DFT results

Task: estimate the HSE06 with spin–orbit coupling result for Sn0.125Ge0.875/Ge on Ge(001).
Answer: computed band gap Eg of the second layer 0.716 eV